Hf$_2$ZrFe [Cmc2$_1$, orthorhombic] / SevenNet-0 (machine-learned potential) / unit cell volume (16 atoms): 314.4 Å³
Ta$_2$W [P4/nmm, tetragonal] / DFT-r2SCAN / cell volume V: 103.4 Å³ / number of atoms in the cell: 6